DFT results

compound & space group & functional & result \\
\hline
AgCoSe2 & R3m & r²SCAN+SOC & spin-orbit-induced spin splitting in the valence band 0.00 meV; spin-splitting parameter α of the valence band 0.05 eV Å; spin-orbit-induced spin splitting in the conduction band 3 meV \\
orthorhombic ZnCoRhO$_{4}$ & Imma, No. 74 & r²SCAN+SOC & spin-orbit-induced spin splitting in the valence band 0.00 meV; spin-splitting parameter α of the valence band 0.00 eV Å; spin-orbit-induced spin splitting in the conduction band 0.00 meV; CB spin-splitting coefficient α 0.00 eV Å \\
triclinic C$_{2}$H$_{6}$AuO$_{2}$PS$_{2}$ & P-1, No. 2 & r²SCAN+SOC & spin-orbit-induced spin splitting in the valence band 0.00 meV; spin-splitting parameter α of the valence band 0.00 eV Å; spin-orbit-induced spin splitting in the conduction band 0.00 meV; CB spin-splitting coefficient α 0.00 eV Å \\
Rb5AgAs2 & P63/mmc & r²SCAN+SOC & spin-orbit-induced spin splitting in the valence band 0.00 meV; spin-splitting parameter α of the valence band 0.00 eV Å; spin-orbit-induced spin splitting in the conduction band 0.00 meV; CB spin-splitting coefficient α 0.00 eV Å \\
orthorhombic CsNa$_{2}$Sn$_{2}$Cl$_{7}$ & Imm2, No. 44 & r²SCAN+SOC & spin-orbit-induced spin splitting in the valence band 11 meV; spin-splitting parameter α of the valence band 0.44 eV Å; spin-orbit-induced spin splitting in the conduction band 150 meV; CB spin-splitting coefficient α 1.9 eV Å \\
C7H12O6 & P21 & r²SCAN+SOC & spin-orbit-induced spin splitting in the valence band 0.00 meV; spin-orbit-induced spin splitting in the conduction band 0.00 meV \\
orthorhombic Sr$_{2}$ScInS$_{5}$ & Cmc2$_{1}$, No. 36 & r²SCAN+SOC & spin-orbit-induced spin splitting in the valence band 5 meV; spin-splitting parameter α of the valence band 0.11 eV Å; spin-orbit-induced spin splitting in the conduction band 0.00 meV \\
monoclinic AgTa(PO$_{4}$)$_{2}$ & C2/m, No. 12 & r²SCAN+SOC & spin-orbit-induced spin splitting in the valence band 0.00 meV; spin-splitting parameter α of the valence band 0.00 eV Å; spin-orbit-induced spin splitting in the conduction band 0.00 meV; CB spin-splitting coefficient α 0.00 eV Å \\